Calculated properties

[LDA] Pd2ZrSn (Fm-3m): volume of the conventional unit cell (Z = 4) = 273.6 Å³, volume per atom = 17.10 Å³
[BLYP] alpha-CuGaO2: volume of the conventional unit cell (hexagonal axes, Z = 3) = 141.5 Å³
[r2SCANh] ScZrRuIn intermetallic (P4mm): volume of the conventional unit cell = 77.61 Å³, number of atoms in the cell = 4, volume per atom = 19.40 Å³
[r²SCAN] LaCoGe2 (lanthanum cobalt germanide) (Cmcm): volume of the conventional unit cell (16 atoms) = 310.4 Å³
[GGA-PBE] cubic Laves phase ZrMn2: volume of the conventional unit cell = 345.6 Å³, number of atoms in the cell = 24
[r²SCAN] NiPd3Si4 (nickel palladium silicide) (P2_1/m): volume of the conventional unit cell = 225.4 Å³, number of formula units Z = 2
[r²SCAN] CaHfPb2O6 (F-43m): volume of the conventional unit cell = 572.8 Å³, number of formula units Z = 4, volume per atom = 14.32 Å³
[SevenNet-0 (machine-learned potential)] In2GeMoS8 (I-4m2): volume of the conventional unit cell (24 atoms) = 1053 Å³
[r²SCAN] ScZr4In intermetallic (Cmmm): volume of the conventional unit cell = 276.1 Å³, number of formula units Z = 2, volume per atom = 23.01 Å³
[rev-vdW-DF2] KRb2Ag3Sb2 (R-3m): volume of the conventional unit cell (hexagonal axes, 24 atoms) = 799.9 Å³
[GAM] Fe3GaC2 (iron gallium carbide) (P6_3/mmc): volume of the conventional unit cell (12 atoms) = 119.2 Å³
[GGA-PBEsol] MoB (I41/amd): volume of the conventional unit cell (16 atoms) = 162.8 Å³, volume per atom = 10.18 Å³
[MS2] TiIrCo2 intermetallic (P4/mmm): volume of the conventional unit cell = 48.68 Å³, number of formula units Z = 1
[revPBE] B3PAsSb (P3m1): volume of the conventional unit cell (6 atoms) = 88.76 Å³
[GGA-PBEsol] Nb4V4Ru4Al3Ga (P-43m): volume of the conventional unit cell (16 atoms) = 235.8 Å³, volume per atom = 14.74 Å³
[revPBE] NiAl2 (P21/m): volume of the conventional unit cell (6 atoms) = 82.76 Å³
[r2SCAN+rVV10] CuCl (copper chloride) (Pnnm): volume of the conventional unit cell = 148.8 Å³, number of formula units Z = 4
[r2SCAN+rVV10] Mg2HgZnSe4 (magnesium mercury zinc selenide) (I-42m): volume of the conventional unit cell (16 atoms) = 411.2 Å³
[GGA-PBE] BaAg2S2 (barium silver sulfide) (P-3m1): volume of the conventional unit cell = 124.6 Å³, number of atoms in the cell = 5
[r²SCAN] InGa3AlN5 (indium gallium aluminum nitride) (R3m): volume of the conventional unit cell (hexagonal axes, 30 atoms) = 359.5 Å³
[MACE-MPA-0 (machine-learned potential)] PdPtSi2 (palladium platinum silicide) (P2_1/m): volume of the conventional unit cell (8 atoms) = 119.8 Å³, volume per atom = 14.98 Å³
[r²SCAN] Ti3Fe2Os2Si (titanium iron osmium silicide) (R-3m): volume of the conventional unit cell (hexagonal axes, Z = 3) = 314.2 Å³
[r²SCAN] Zr3NbC4 (zirconium niobium carbide) (R-3m): volume of the conventional unit cell (hexagonal axes) = 301.7 Å³, number of atoms in the cell = 24
[GGA-PBE] L10 NiFe: volume of the conventional unit cell (Z = 1) = 22.60 Å³, volume per atom = 11.30 Å³
[LDA] CuAlCl4 (copper aluminum chloride) (Cmmm): volume of the conventional unit cell (Z = 2) = 229.6 Å³
[r2SCAN+rVV10] Lu2SnAt2 (R-3m): volume of the conventional unit cell (hexagonal axes, 15 atoms) = 521.6 Å³
[GGA-PBE] Co3Zn intermetallic (Pm-3m): volume of the conventional unit cell (Z = 1) = 46.32 Å³
[HSE03] CaMg5Ga2 intermetallic (C2/m): volume of the conventional unit cell = 372.8 Å³, number of formula units Z = 2
[MACE-MPA-0 (machine-learned potential)] ordered AlP0.5Sb0.5 (P3m1): volume of the conventional unit cell (4 atoms) = 99.56 Å³, volume per atom = 24.89 Å³
[r2SCAN+rVV10] CsCuThTe3 (cesium copper thorium telluride) (Cmcm): volume of the conventional unit cell (Z = 4) = 865.4 Å³
[rev-vdW-DF2] thenardite-type Cd2SiO4: volume of the conventional unit cell = 709.5 Å³, number of formula units Z = 8, volume per atom = 12.67 Å³
[GGA-PBEsol] Mg3Pb4S3Se4 (R3m): volume of the conventional unit cell (hexagonal axes) = 992.9 Å³, number of formula units Z = 3